DFT results

cristobalite-like GeSe2 (I-42d); a calculation of effective masses (r²SCAN on HSE06+D3's structure, without spin-orbit coupling); holes' distance to the next band at their edge 0.29 eV